Bi2PdSr [Immm]; r2SCAN+rVV10; calculated density: 8.96 g/cm3; ΔE vs. competing phases: 38 meV/atom; cohesive energy: 3.49 eV per atom; electronic DOS g(E_F): 0.45 per eV per atom
TlAsS2O8 [R-3]; r²SCAN; electron effective mass in the ab plane: 3.3 m0; m_e* along c: 2.2 m0
Pt4Rh5 [I4/mmm]; r²SCAN; real part of the dielectric function at 633 nm: -32; imaginary part of the dielectric function at 633 nm: 27
Mn3Hf2Ge [P6_3/mmc], (10-10) facet, 4.3 Å thick film; GGA-PBEsol; surface energy: 2.68 J m-2
Hf2FeZn [P4/mmm]; r²SCAN; electronic DOS at the Fermi energy: 0.50 per eV per atom
Na2CeNpCl8 [P-1]; r2SCAN+U; Cl 3p orbital occupancy per atom: 5.5; occupied Cl 3p band centre relative to the VBM: -3.02 eV
θ-alumina, oxygen–aluminum divacancy; HSE; binding energy of the complex (V_Al^{0} + V_O^{+2} -> (V_Al-V_O)^{+2}, isolated defects minus complex): 1.60 eV; binding energy of the complex (V_Al^{-1} + V_O^{+2} -> (V_Al-V_O)^{+1}, isolated defects minus complex): 2.68 eV; binding energy of the complex (V_Al^{-2} + V_O^{+2} -> (V_Al-V_O)^{0}, isolated defects minus complex): 3.73 eV
ScPm2Rb3Te6 [C2/m]; r2SCAN+rVV10; density-of-states mass of conduction electrons: 1.5 m0; effective conduction band density of states (300 K): 4.5e+19 cm^-3; energy offset of the second conduction band from the first: 0.15 eV; hole eff. mass: 0.52 m0; hole DOS mass m_dh: 0.95 m0; effective density of states at the valence band edge at 300 K: 2.3e+19 cm^-3
CoZr on a-HfO2; r²SCAN (remark: a learned potential made the glass; this method failed a lab check: effective work function on HfO₂); WF_eff: 3.449 eV
Al4GaP5 [Imm2], temp. 300 K; r²SCAN; a-axis κ_ph within one 100 nm crystallite: 23 W/(m K); phonon thermal conductivity in the b direction inside one 100 nm grain: 9.8 W/(m K); lattice thermal conductivity along the c axis within a single 100 nm grain: 14 W/(m K)
ZnCr2O9P2 [Pnma]; r2SCAN+U; main component V_zz of the EFG tensor at Zn: 1.26 ×10²¹ V/m²; EFG asymmetry parameter η at the Zn site: 0.01; absolute value of the nuclear quadrupole coupling constant of zinc: 3.71 MHz; highest NQR transition frequency for Zn: 1.11 MHz
Sr2ZnAsN [P21/m]; r²SCAN; average second-order on-site IFC of Sr atoms: 87 N/m; average second-order on-site IFC of Zn atoms: 142 N/m; average second-order on-site IFC of As atoms: 98 N/m; average second-order on-site IFC of N atoms: 138 N/m
Ru6Zr5Sb [Immm], recoil-free γ-ray resonance absorption by ruthenium-99; r²SCAN; mean IS (vs. metallic Ru): -0.26 mm/s
Rh7Cr [Fm-3m]; r²SCAN; CIE L*: 91; CIE 1976 a* coordinate: 0.00; b* value: 4; C* value in CIELAB color space: 4
I4/mmm diplatinum silicide (100)/P-3m1 BaMg2P2 (0001) contact; r2SCAN+rVV10 with HSE06 band edges (remark: this method failed a lab check: a barrier's change between two metals on one substrate); n-type barrier height: 0.372 eV; p-type barrier height: 1.38 eV
OsO4 [C2/c]; HSE06+D3; computed direct gap E_g^dir: 4.98 eV
Al2SnO(BO3)2 [R32]; r²SCAN; B 2p orbital occupancy per atom: 1.0; occupied B 2p band centre relative to the VBM: -5.53 eV; O 2p orbital occupancy per atom: 5.1; occupied O 2p band centre relative to the VBM: -3.58 eV
Nb2Pd [P4/nmm], V substituting for Nb (next to 13 Nb and 1 Pd), 1 in 16; HSE; ΔE_sub: 0.22 eV
CuNiCe [Pnma]; r²SCAN; largest atomic magnetic moment: 0.46 μB; spontaneous magnetization: 0.13 T; abs(P(E_F)): 28 %; energy change from FM to the most stable non-FM ordering: 5.9 meV per magnetic atom
wurtzite aluminum nitride [P6_3mc], silicon incorporated on the aluminum sublattice adjacent to beryllium incorporated on the aluminum sublattice; PBE0; E(+1/0) - E_VBM: 0.84 eV
NiLa3 [Pnma]; LDA; magnetic moment per atom: 0.00 μ_B/atom
film of P6_3/mmc samarium (0001) on Pnma titanium monosilicide (001), fit 2; r2SCAN+rVV10; work of interfacial separation: 2.75 J m-2; shortest nearest-neighbour distance across the interface: 2.83 Å; work function of Sm minus that of TiSi: -0.560 eV
Pa3RbS6 [P2_1/m]; r2SCAN+rVV10; minimum Pa–S interatomic distance: 2.71 Å; minimum Rb–S interatomic distance: 3.28 Å
SnZn5Au6 [P2/m]; r²SCAN; interband part of Im ε(ω) at a photon energy of 0.5 eV: 136; interband part of Im ε(ω) at a photon energy of 0.75 eV: 82; interband part of Im ε(ω) at a photon energy of 1 eV: 48; interband part of Im ε(ω) at a photon energy of 1.25 eV: 29; interband part of Im ε(ω) at a photon energy of 1.5 eV: 20; interband part of Im ε(ω) at a photon energy of 2 eV: 16
Ga2In2Ag3 [C2/m]; r²SCAN; main component V_zz of the EFG tensor at In: 9.39 ×10²¹ V/m²; EFG asymmetry parameter η at the In site: 0.09; absolute value of the nuclear quadrupole coupling constant of indium: 175 MHz; highest NQR transition frequency for In: 29.2 MHz; main component V_zz of the EFG tensor at Ga: -5.78 ×10²¹ V/m²; EFG asymmetry parameter η at the Ga site: 0.37
Rb3CuMn2Cl9 [C2/m]; r2SCAN+U; minimum Cu–Cl interatomic distance: 2.34 Å; minimum Mn–Cl interatomic distance: 2.42 Å; minimum Rb–Cl interatomic distance: 3.33 Å
SnHfCd2O6 [P2_1/c]; SevenNet-0 (machine-learned potential); cell volume per atom: 12.7 Å^3/atom
Zr2BaLiF11 [I4/m], temp. 300 K; r²SCAN; 50% quantile of the κ_L-weighted phonon frequency distribution for a 100 nm grain size: 52 1/cm; 90% quantile of the κ_L-weighted phonon frequency distribution for a 100 nm grain size: 208 1/cm
Be(HCO3)2 [C2/c]; r2SCAN+rVV10; formation energy per atom: -1.62 eV per atom
LiInS2 [Pna21]; HSE06+D3; computed band gap: 3.47 eV; vs measured: band gap 3.56 eV (298 K)
Na2HgSiS4 [I-42m], -4.5% uniaxial strain along [110], other dimensions held; r²SCAN (remark: without LO-TO splitting); highest optical phonon frequency at Γ: 552 1/cm
AgRhCa2 [Fm-3m]; r²SCAN; interband part of Im ε(ω) at a photon energy of 3 eV: 4.4; interband part of Im ε(ω) at a photon energy of 5 eV: 3.4